Simulation summary

At the HSE06+SOC level, holes in gallium aluminum nitride (GaAl₂N₃) (space group Cm) shows a thermopower at room temperature for a doping level of 1e+18 cm⁻³ of 642 μV/K, a thermopower at room temperature for a doping level of 1e+19 cm⁻³ of 445 μV/K, a thermopower at room temperature for a doping level of 1e+20 cm⁻³ of 256 μV/K and a thermopower at room temperature for a doping level of 1e+21 cm⁻³ of 106 μV/K.
At the r²SCAN+rVV10 level, Ba2BeZrS5 (space group Cmc21) shows a mean Ba Bader volume of 25.3 Å3, a mean Be Bader volume of 2.3 Å3, a mean Zr Bader volume of 12.7 Å3 and a mean S Bader volume of 30.3 Å3.
At the r2SCAN level, the Y-Zn-Ga-Al compound Y₂Zn₄GaAl₃ (space group P4̄m2) shows an imaginary part of the interband dielectric function at 0.5 eV of 31, an imaginary part of the interband dielectric function at 0.75 eV of 20, an imaginary part of the interband dielectric function at 1 eV of 25, an imaginary part of the interband dielectric function at 1.25 eV of 26, an imaginary part of the interband dielectric function at 1.5 eV of 29 and an imaginary part of the interband dielectric function at 2 eV of 27.
At the r²SCAN+rVV10 level, rhombohedral LaAlO₃ (101̄4)/orthorhombic Sb₂S₃ (100) shows an interfacial work of separation of 0.70 J/m², a shortest nearest-neighbour distance across the interface of 2.22 Å and an interfacial dipole shift of -0.36 eV.
At the r²SCAN+rVV10 level, francium potassium phosphide (Fr₄KP₄) (space group Cm) shows a shortest P–P distance of 2.18 Å, a first-neighbor distance r(K–P) of 3.32 Å and a first-neighbor distance r(Fr–P) of 3.59 Å.
At the r2SCAN level, Pb2ScInS5 (space group Cmc21) shows an indium 5p occupation number per atom of 1.6, a sulfur 3p occupation number per atom of 4.7 and a band center ε_3p − E_VBM of occupied S states of -2.17 eV.
According to r²SCAN+U, double perovskite La₂NiPtO₆ (at 600 K) has a median free path ℓ of the phonons that carry heat of 20 nm, a median phonon group velocity (heat-carrying modes) of 2.7 km s⁻¹ and a median lifetime of heat-carrying phonons of 6.3 ps.
According to r2SCAN, the O 1s core level of MgV2O5 (space group Cmcm) (reference: IrO2, in space group 136) has an initial-state term of the binding energy shift ΔE_B of -1.18 eV and a screening contribution to ΔE_B of 1.44 eV.
According to r2SCAN, the W-Al compound W₃Al₂ (space group P4/mbm) has a theoretical density of 13.30 g/cc, an average nearest-neighbour interatomic distance of 2.521 Å, a unit-cell edge length a of 6.719 Å, a lattice parameter c of 3.348 Å and an average W-site bond length (first coordination sphere) of 2.611 Å.
At the TASK level, the silver aluminium oxide(110) surface (space group I4̄2d) (10.5 Å film) shows a surface electron affinity of 3.60 eV.
According to r2SCAN, O 1s in yttrium scandium oxide (Y₃ScO₆) (space group Ia3̄) (reference: IrO2, in space group 136) has an E_B referred to the valence-band maximum (VBM) of 527.47 eV, a shift in binding energy of -2.53 eV, an initial-state term of the binding energy shift ΔE_B of -4.18 eV and a screening contribution to ΔE_B of 1.65 eV.
According to r2SCAN, a (011̄2)-oriented surface of Zr-Co-Ir compound Zr₂Co₃Ir (space group R3̄m) (outermost layer Zr, subsurface CoIr) has a WF of 3.47 eV.
At the r²SCAN+rVV10 level, a randomly mixed alloy of Te₀.₆₂₇S₀.₃₇₃ (space group P3₁21) shows a volume per atom of 31.2 Å³/atom.
According to r2SCAN, SnV4O12 (space group C2) has a net magnetization of 0.00 μ_B/atom.
At the TASK level, yttrium rhodium hydride (YRhH₆) (space group R3̄m) (on the lattice of LaRhH6) shows a calculated bandgap energy of 2.30 eV.
At the r2SCAN level, a (001)-oriented surface of Zr-V-Al compound ZrVAl (space group Imma) (outermost layer a half-occupied layer of V, subsurface Zr) shows a site-projected magnetic moment of the outermost V atoms of 1.94 μB.